Simulation summary

According to r2SCAN, BaLaPt2As2 (P-3m1) has a volume of the conventional unit cell of 146.1 Å³, a number of atoms in the cell of 6 and a volume per atom of 24.35 Å³.

According to r2SCAN+rVV10, C2H8ONI (#2) has a volume of the conventional unit cell (Z = 2) of 266.2 Å³.

At the PBEsol level, Rb2WTlF6 (#225) shows a volume of the conventional unit cell (Z = 4) of 802.0 Å³ and a volume per atom of 20.05 Å³.

At the SevenNet-l3i5 (machine-learned potential) level, SrZrI2 (#164) shows a volume of the conventional unit cell (Z = 1) of 119.9 Å³ and a volume per atom of 29.99 Å³.